First-principles data

A fluorine vacancy defect in F5LiTi (space group C2/c) (on the 8f position with (x, y, z) = (0.03, 0.26, 0.46)) was studied in DD-RSH-CAM (remark: further charges may be stable), where its (+1/0) defect level above the top of the valence band equals 6.90 eV and its (+1/0) defect level below the bottom of the conduction band equals 3.90 eV.
Within r2SCAN with HSE06 band edges, nickel on the indium site in AgBi2InS5 (space group Cmc2_1) is found to have a (+1/0) defect level above the top of the valence band of 0.09 eV, a (+1/0) defect level below the bottom of the conduction band of 1.77 eV, a (0/−1) defect level above the top of the valence band of 0.31 eV, a (0/−1) defect level below the bottom of the conduction band of 1.55 eV, a (−1/−2) defect level above the top of the valence band of 1.50 eV and a (−1/−2) defect level below the bottom of the conduction band of 0.36 eV.
Fluorine on the oxygen site in AsOSbSr4 (space group I4mm) was studied in HSE06, where its (+1/0) defect level above the top of the valence band equals 1.73 eV and its (+1/0) defect level below the bottom of the conduction band equals 0.01 eV.
Sr replacing In in non-crystalline InGaZnO4 (mean across sites) was studied in HSE06 (remark: this method failed its lab check; a learned potential made the glass), where its (0/−1) defect level above the top of the valence band equals 0.82 eV and its (0/−1) defect level below the bottom of the conduction band equals 1.87 eV.
Within HSE06, a selenium-on-arsenic antisite in As2CuGa3Se2 (space group P-4m2) is found to have a (+1/0) defect level above the top of the valence band of 0.97 eV and a (+1/0) defect level below the bottom of the conduction band of 0.00 eV.
Within DD-RSH-CAM, Cr on Ga's site in Ag2GaAlS4 (space group I-4) is found to have a (+1/0) defect level above the top of the valence band of 0.24 eV, a (+1/0) defect level below the bottom of the conduction band of 3.09 eV, a (0/−1) defect level above the top of the valence band of 1.49 eV and a (0/−1) defect level below the bottom of the conduction band of 1.84 eV.
N on S's site in RbNaS (space group P4/nmm) was studied in HSE06 (remark: further charges may be stable), where its (+1/0) defect level above the top of the valence band equals 1.33 eV, its (+1/0) defect level below the bottom of the conduction band equals 2.13 eV, its (0/−1) defect level above the top of the valence band equals 2.97 eV and its (0/−1) defect level below the bottom of the conduction band equals 0.50 eV.
Within HSE06, zirconium on the neodymium site in Na3NdSc2Te6 (space group C2/m) (remark: 4f levels left out) is found to have a (+1/0) defect level above the top of the valence band of 1.08 eV and a (+1/0) defect level below the bottom of the conduction band of 0.44 eV.